Simulation summary

compound & space group & method & result \\
\hline
LiTaOsSn & F-43m, #216 & r²SCAN & volume of the conventional unit cell 252.5 Å³; number of atoms in the cell 16; volume per atom 15.78 Å³ \\
Ti2W5 & Fmmm, #69 & PBEsol & volume of the conventional unit cell 439.0 Å³; number of atoms in the cell 28; volume per atom 15.68 Å³ \\
zinc-blende CdTe & F-43m, #216 & r²SCAN & volume of the conventional unit cell (Z = 4) 282.0 Å³ \\
Sr3Ca3Pt3Ag2Au & C2 & PET-OMat-S (machine-learned potential) & volume of the conventional unit cell 645.7 Å³; number of formula units Z 2; volume per atom 26.90 Å³ \\
Mg4PbP2Sb2 & P4/mmm, #123 & PBEsol & volume of the conventional unit cell 237.5 Å³; number of atoms in the cell 9; volume per atom 26.39 Å³ \\
HgB3O5 & P-1, #2 & r²SCAN & volume of the conventional unit cell (Z = 2) 223.0 Å³; volume per atom 12.39 Å³ \\
KLiS & P4/nmm, #129 & LAK & volume of the conventional unit cell (6 atoms) 129.2 Å³ \\
wurtzite GaSb & P6_3mc, #186 & r²SCAN & volume of the conventional unit cell 115.3 Å³; number of formula units Z 2 \\
PbTiSe3 & P4mm, #99 & PBEsol & volume of the conventional unit cell (5 atoms) 132.4 Å³ \\
Pt2Al3 & P6_3/mmc, #194 & LDA & volume of the conventional unit cell 166.3 Å³; number of formula units Z 2 \\
K3SF & Pm-3m & SevenNet-l3i5 (machine-learned potential) & volume of the conventional unit cell (5 atoms) 127.5 Å³ \\
LaTiAl4 & P6/mmm, #191 & PET-OMAD-S (machine-learned potential) & volume of the conventional unit cell 118.0 Å³; number of formula units Z 1 \\
BaMg4Pb2Si & P4/mmm & HSE06 & volume of the conventional unit cell (8 atoms) 216.6 Å³ \\
GaAl3P3N & Amm2, #38 & MACE-MPA-0 (machine-learned potential) & volume of the conventional unit cell 289.8 Å³; number of formula units Z 2 \\
In2GeSiO7 & Cm & PBEsol & volume of the conventional unit cell 273.9 Å³; number of atoms in the cell 22 \\
ScAl3C3 & P6_3/mmc, #194 & r²SCAN & volume of the conventional unit cell (14 atoms) 162.1 Å³ \\
WS3 & Imma, #74 & PBEsol & volume of the conventional unit cell (Z = 4) 300.9 Å³; volume per atom 18.81 Å³ \\
YCoIrGa2 & P4/nmm, #129 & PBE & volume of the conventional unit cell 173.4 Å³; number of formula units Z 2 \\
K3RbGe2As4 & Cm & MACE-MPA-0+D3(BJ) (machine-learned potential) & volume of the conventional unit cell 610.2 Å³; number of formula units Z 2 \\
Ge2SbPTe5 & P3m1 & LDA & volume of the conventional unit cell (9 atoms) 235.9 Å³ \\
La4Ir3Cu & Pmm2 & r²SCAN & volume of the conventional unit cell 193.7 Å³; number of atoms in the cell 8; volume per atom 24.22 Å³ \\
Hf3Ni2Si3 & Cmcm, #63 & PBE & volume of the conventional unit cell 489.0 Å³; number of atoms in the cell 32 \\
Ir2PtNiGe4 & Pm & PET-OMat-S (machine-learned potential) & volume of the conventional unit cell (8 atoms) 125.4 Å³ \\
Ta2W3Si10 & C2/m, #12 & PET-OMat-S (machine-learned potential) & volume of the conventional unit cell (30 atoms) 422.8 Å³ \\